Computed values

According to hybrid DFT (HSE06), I_Te in BiSiTe₃ (R3̄) (remark: further charges may be stable) has a transition level ε(-1/+1) measured from the VBM of 1.17 eV and a transition level ε(-1/+1) measured down from the CBM of 0.07 eV.
At the r²SCAN with HSE06 band edges level, Mn_Zn in RbZn₄(BO₃)₃ (P2/c) (site 4g at 0.21 0.33 0.56) shows a transition level ε(+1/+2) measured from the VBM of 0.79 eV, a transition level ε(+1/+2) measured down from the CBM of 3.98 eV, a transition level ε(0/+1) measured from the VBM of 1.66 eV and a transition level ε(0/+1) measured down from the CBM of 3.10 eV.
At the DFT (r2SCAN) level, the P_N-Beᵢ associate in wurtzite GaN (P6₃mc) (remark: the host may rearrange around P_N–Be_i(0)) shows a transition level ε(0/+2) measured from the VBM of 2.47 eV.
According to r²SCAN with HSE06 band edges, Zr_Y in YF₃ (P6₃/m) has a transition level ε(0/+1) measured from the VBM of 7.62 eV, a transition level ε(0/+1) measured down from the CBM of 2.81 eV, a transition level ε(-1/0) measured from the VBM of 9.17 eV, a transition level ε(-1/0) measured down from the CBM of 1.26 eV, a transition level ε(-2/-1) measured from the VBM of 9.54 eV and a transition level ε(-2/-1) measured down from the CBM of 0.89 eV.
According to DD-RSH-CAM, Sr_Ag in AgCuAl₂S₄ (I4̄2m) (remark: further charges may be stable) has a transition level ε(-1/+1) measured from the VBM of 3.23 eV and a transition level ε(-1/+1) measured down from the CBM of 0.06 eV.
According to r²SCAN with HSE06 band edges, Zn vacancy in MgZnS2 (Pmc21) (remark: further charges may be stable) has a transition level ε(+2/+3) measured from the VBM of 0.28 eV, a transition level ε(+2/+3) measured down from the CBM of 3.60 eV, a transition level ε(0/+2) measured from the VBM of 0.80 eV, a transition level ε(0/+2) measured down from the CBM of 3.08 eV, a transition level ε(-2/-1) measured from the VBM of 1.90 eV and a transition level ε(-2/-1) measured down from the CBM of 1.98 eV.
According to r²SCAN+rVV10 with HSE06 band edges, S_N in ThNI (P4/nmm) (remark: further charges may be stable) has a transition level ε(0/+1) measured from the VBM of 3.67 eV and a transition level ε(0/+1) measured down from the CBM of 0.04 eV.
According to r²SCAN with HSE06 band edges, Vac_O in minrecordite (CaZn(CO₃)₂) has a transition level ε(+1/+2) measured from the VBM of 2.32 eV, a transition level ε(+1/+2) measured down from the CBM of 3.86 eV, a transition level ε(0/+1) measured from the VBM of 2.40 eV, a transition level ε(0/+1) measured down from the CBM of 3.78 eV, a transition level ε(-1/0) measured from the VBM of 5.02 eV and a transition level ε(-1/0) measured down from the CBM of 1.16 eV.
According to hybrid DFT (HSE06), N_O in Ca₃SiO (Imma) has a transition level ε(-1/0) measured from the VBM of 0.00 eV and a transition level ε(-1/0) measured down from the CBM of 0.59 eV.
According to hybrid DFT (HSE06), Hᵢ in cristobalite-type BAsO₄ (remark: further charges may be stable) has a transition level ε(-1/+1) measured from the VBM of 4.38 eV and a transition level ε(-1/+1) measured down from the CBM of 2.48 eV.
According to DD-RSH-CAM, In_Cd in wurtzite-stannite Cu₂CdGeS₄ (Pmn2₁) has a transition level ε(0/+1) measured from the VBM of 2.06 eV, a transition level ε(0/+1) measured down from the CBM of 0.17 eV, a transition level ε(-1/0) measured from the VBM of 2.10 eV and a transition level ε(-1/0) measured down from the CBM of 0.14 eV.
At the DD-RSH-CAM level, S on Sb's site in SbPS4 (P-1) (site 2i at 0.14 0.98 0.34) (remark: further charges may be stable) shows a transition level ε(-1/+1) measured from the VBM of 1.13 eV and a transition level ε(-1/+1) measured down from the CBM of 2.09 eV.
At the hybrid DFT (HSE06) level, In_Ba in Ba₂InGaO₅ (Imma) (remark: further charges may be stable) shows a transition level ε(-1/+1) measured from the VBM of 2.11 eV and a transition level ε(-1/+1) measured down from the CBM of 0.79 eV.
At the hybrid DFT (HSE06) level, S vacancy in SrLa2S2F4 (I4/mmm) (remark: further charges may be stable) shows a transition level ε(+1/+2) measured from the VBM of 2.22 eV and a transition level ε(+1/+2) measured down from the CBM of 0.53 eV.
According to r²SCAN with HSE06 band edges, Hᵢ in HfSnO₄ (Cmmm) has a transition level ε(0/+1) measured from the VBM of 4.10 eV and a transition level ε(0/+1) measured down from the CBM of 0.02 eV.
At the r²SCAN with HSE06 band edges level, Sn_Ta in B-Ta₂O₅ (remark: further charges may be stable) shows a transition level ε(-1/0) measured from the VBM of 0.94 eV and a transition level ε(-1/0) measured down from the CBM of 3.76 eV.